Computed values

trigonal LuZnRbBr₆ (P312) by PET-OMAD-S (machine-learned potential) → shear modulus (Hill average) 5.21 GPa, Young's modulus (Hill average) 14.02 GPa, elastic constant C11 30.39 GPa, elastic constant C12 15.18 GPa, elastic constant C13 11.75 GPa, elastic constant C33 14.02 GPa
monoclinic Pd₅MgAs₂ (C2/m) by r²SCAN → reflectance (450 nm) 48 %, reflectance (550 nm) 54 %, reflectance (633 nm) 56 %, reflectance (650 nm) 57 %
hexagonal IrCr₃Hf₂ (P6₃/mmc) by r²SCAN → absorption of a small sphere in water (400 to 700 nm) 11 μm²/μm³, absorption of a small sphere in water (700 to 1350 nm) 3.8 μm²/μm³
tetragonal ordered SrS₀.₂Se₀.₈ (I4/mmm), at 4 GPa by MACE-MPA-0 (machine-learned potential) → volume 28.3 Å³/atom
Sr4Ti3O10 (I4/mmm), -0.8% biaxial strain in the (110) plane by MACE-MPA-0 (machine-learned potential) → energy relative to the unstrained cell 1.566 meV/atom, mean in-plane stress, positive in tension -2.446 GPa
monoclinic Ni₄Ca₅ (C2/m) by r²SCAN → mean Bader charge (Ca) 1.23 e, mean Bader charge (Ni) -1.54 e
trigonal MgBiLiBr₆ (P3̄1c) by r²SCAN+rVV10 → quadrupole coupling size (Bi) 22.7 MHz, highest NQR line (Bi) 3.79 MHz, field gradient Vzz (Mg) -0.044 ×10²¹ V/m², field gradient's asymmetry (Mg) 0.00, quadrupole coupling size (Mg) 0.212 MHz, highest NQR line (Mg) 0.064 MHz
Ga2O3 (R3m) by r²SCAN (remark: without LO-TO splitting) → highest zone-center phonon frequency 720 cm-1; vs measured: Ga2O3 (β, C2/m): highest zone-centre phonon = 763 cm⁻¹ (298 K, Ag(10), highest Raman-active mode)
F-43m CdTe(110) on P-31m BaSb2O6(10-11) by r²SCAN+rVV10 → work of separation 0.37 J/m², shortest distance across 2.24 Å, interface dipole 0.08 eV
hexagonal AcH₂F (P6₃/mmc) by r²SCAN → energy above hull 35 meV/atom, cohesive energy 4.21 eV/atom, density 6.93 g/cm³, formation energy with spin-orbit coupling -1.937 eV/atom
tetragonal Ga₂Fe₄Mn₂C (P4/mmm) by r²SCAN → mean Bader basin volume (Mn) 10.8 Å³, mean Bader basin volume (Fe) 11.8 Å³, mean Bader basin volume (Ga) 15.0 Å³, mean Bader basin volume (C) 9.9 Å³
CaLaCu2 (P21/m) by r²SCAN → absorption of a small sphere in water (400 to 700 nm) 29 μm²/μm³, absorption of a small sphere in water (700 to 1350 nm) 5.6 μm²/μm³
tetragonal InAu₂Pd₅ (I4/mmm) by r²SCAN → formation energy -0.30 eV/atom
rhombohedral Al₈C₃N₄ (R3̄m) by r²SCAN → colour CIELAB (L*) 46, colour CIELAB (a*) -3, colour CIELAB (b*) -2, colour CIELAB (C*) 3
Co2AsP (Pmn21) by r²SCAN → elastic constant (C44) 122 GPa, elastic constant (C55) 94.4 GPa, elastic constant (C66) 114 GPa
Sc2Rh5InGe2 (P4/mbm) by r²SCAN → field gradient Vzz (Sc) -1.80 ×10²¹ V/m², field gradient's asymmetry (Sc) 0.54, quadrupole coupling size (Sc) 9.59 MHz, highest NQR line (Sc) 1.99 MHz, field gradient Vzz (In) -0.14 ×10²¹ V/m², field gradient's asymmetry (In) 0.00